First-principles data

Q: What does DFT (r2SCAN) give for alpha-alumina?
A: The hole effective mass in the Fröhlich model is 5.2 m₀ and the electron effective mass in the Fröhlich model is 0.40 m₀.

Task: estimate the DFT (r2SCAN) result for TiO2-II (Pbcn).
Answer: hole effective mass in the Fröhlich model 2.2 m₀ and electron effective mass in the Fröhlich model 2.4 m₀